Calculated properties

formula	space group	theory	result
ZrCuAu	I4mm	r2SCAN	unit cell volume (Z = 2) 102.6 Å³
Pb2SSe	Amm2	rev-vdW-DF2	cell volume V 219.2 Å³; number of formula units Z 2
NpTe	Pm-3m	r²SCAN+rVV10	volume of the conventional unit cell 56.02 Å³; number of atoms in the cell 2
GaAlP2	P3m1	PET-MAD-S 1.6+D3(BJ) (machine-learned potential)	unit cell volume 80.57 Å³; number of formula units Z 1
In2AsP	P4/mmm	r²SCAN+D4	volume of the unit cell 86.47 Å³; number of formula units Z 1
PmMg12Bi9	Immm	r2SCAN	volume of the unit cell (Z = 2) 1405 Å³
HfMo2VO8	P-4m2	r2SCAN	unit-cell volume (12 atoms) 143.3 Å³
Zr3VNi8Ga4	Pm-3m	PBEsol	cell volume (16 atoms) 212.7 Å³
TaWCN	R3m	PET-MAD-S 1.6 (machine-learned potential)	unit cell volume (hexagonal axes) 129.0 Å³; number of formula units Z 3
MgV2S6	C2/m	r2SCAN	volume of the unit cell 415.1 Å³; number of formula units Z 2
Ba4MnCu4Ga	P2/m	r²SCAN+rVV10	unit cell volume (Z = 1) 309.8 Å³; volume per atom 30.98 Å³
Cd6ZnHg3Se2Te8	Pm	Stillinger-Weber (force field)	unit-cell volume 639.8 Å³; number of formula units Z 1
Al3OF7	Pmn21	r2SCAN	unit cell volume 208.3 Å³; number of atoms in the cell 22
RbNa2ReO4	I-4	r2SCAN	conventional cell volume (16 atoms) 266.5 Å³
Al4Sb3As	P-43m	PBEsol	unit cell volume 220.0 Å³; number of formula units Z 1
alpha-Hf	-	rMS-RPBEl	volume of the conventional unit cell (2 atoms) 44.07 Å³
In8N3As4Sb	P3m1	r2SCAN	conventional cell volume (16 atoms) 384.1 Å³
CdCrO4	I41/amd	RPBE	conventional cell volume (24 atoms) 341.9 Å³
CaAlSi	I41md	r2SCAN	unit cell volume (Z = 4) 264.1 Å³
CsCNS	Pnma	PBE	cell volume V 461.5 Å³; number of atoms in the cell 16
Cs13Nb2In6As10	P-1	r²SCAN+rVV10	unit-cell volume (Z = 1) 1151 Å³; volume per atom 37.14 Å³
MnP-type PdSi	Pnma	PBEsol	cell volume V (8 atoms) 116.2 Å³
HfSSe	C2/m	PBE+D3(BJ)	unit cell volume (12 atoms) 276.3 Å³
SrAl2Si2O8	P-3	r2SCAN	volume of the unit cell (13 atoms) 177.8 Å³; volume per atom 13.68 Å³
ZrRh2Cu	Fm-3m	PBEsol	conventional cell volume (Z = 4) 235.8 Å³
RbScO2	P63/mmc	r²SCAN+rVV10	unit cell volume 115.6 Å³; number of atoms in the cell 8
ZrTaSi2	Pmn21	PBE	unit cell volume (8 atoms) 132.0 Å³
Ti2S2SeTe	P3m1	rVV10	conventional cell volume (6 atoms) 133.3 Å³
SnGeO4	P2/c	r2SCAN	unit cell volume 125.3 Å³; number of formula units Z 2
PtIn2Te5	R3m	r²SCAN+rVV10	unit-cell volume (hexagonal axes) 722.9 Å³; number of formula units Z 3
CdMg2SSe2	Imm2	r²SCAN+D4	cell volume 307.2 Å³; number of atoms in the cell 12
C8H12N6O4	P21/c	r²SCAN+rVV10	volume of the conventional unit cell 555.0 Å³; number of formula units Z 2